Computed values

NiAs-type MnSe (space group P6₃/mmc)
functional: r2SCAN meta-GGA
cell volume V (4 atoms): 78.96 Å³

TiV₂Mo (space group Fm3̄m)
functional: PET-OMat-S (machine-learned potential)
cell volume V (Z = 4): 236.1 Å³

NiCu₅ (space group C2/m)
functional: optB88-vdW
cell volume V (Z = 2): 143.2 Å³

TcPtB (space group R3̄m)
functional: r2SCAN meta-GGA
cell volume V (hexagonal axes): 215.6 Å³
number of atoms in the cell: 18

HgCd2O3 (space group C2/m)
functional: r2SCAN meta-GGA
cell volume V: 176.9 Å³
number of formula units Z: 2

TaGeC₂ (space group P3m1)
functional: r2SCAN meta-GGA
cell volume V (Z = 3): 156.2 Å³
volume per atom: 13.02 Å³

ScMg₂ (space group I4/mmm)
functional: r2SCAN meta-GGA
cell volume V (6 atoms): 137.6 Å³

Li14Cu2O9 (space group P-3)
functional: PET-OMat-S (machine-learned potential)
cell volume V: 230.3 Å³
number of atoms in the cell: 25

Ra₅Pb₂Po₂Te₂ (space group R3̄m)
functional: r2SCAN meta-GGA
cell volume V (hexagonal axes): 1549 Å³
number of formula units Z: 3

Ca2SnGe (space group Amm2)
functional: GGA-PBEsol
cell volume V: 214.4 Å³
number of formula units Z: 2
volume per atom: 26.80 Å³

Sn₂Ge₂Te₃Se (space group Cm)
functional: r2SCAN meta-GGA
cell volume V (16 atoms): 470.0 Å³

GaIn₅P₃As₃ (space group P3m1)
functional: GGA-PBEsol
cell volume V: 310.6 Å³
number of atoms in the cell: 12

Mo₂Co₅Pt (space group Amm2)
functional: EAM (force field)
remark: doubtful: it relaxed to a cell whose proportions differ from the given one's by over 8%
cell volume V (16 atoms): 203.3 Å³

Pb4S2SeTe (space group I-4m2)
functional: GGA-PBEsol
cell volume V (16 atoms): 455.1 Å³

half-Heusler TiCoSb
functional: GGA-PBEsol
cell volume V (12 atoms): 196.9 Å³

LiRhPdZn (space group F4̄3m)
functional: WC
cell volume V: 208.1 Å³
number of atoms in the cell: 16

phenakite (Be₂SiO₄)
functional: revTPSS
cell volume V (hexagonal axes, 126 atoms): 1128 Å³

HfO₂ (space group Pa3̄)
functional: r2SCAN meta-GGA
cell volume V (12 atoms): 137.4 Å³
volume per atom: 11.45 Å³

Sn₃Cd₂S₅ (space group C2/m)
functional: r2SCAN meta-GGA
cell volume V (Z = 2): 459.6 Å³
volume per atom: 22.98 Å³

scotlandite (PbSO₃)
functional: DFT-LDA
cell volume V (10 atoms): 138.4 Å³

In₃GaSb₄ (space group Pmm2)
functional: GGA-PBEsol
cell volume V: 264.5 Å³
number of formula units Z: 1

TaWN₂ (space group P6̄m2)
functional: r2SCAN meta-GGA
cell volume V (4 atoms): 42.10 Å³

MgCdSi₂As₄ (space group I4̄)
functional: SevenNet-0 (machine-learned potential)
cell volume V: 393.2 Å³
number of atoms in the cell: 16
volume per atom: 24.58 Å³

Al₂SeS (space group P3m1)
functional: PBE+D4
cell volume V: 366.4 Å³
number of formula units Z: 4
volume per atom: 22.90 Å³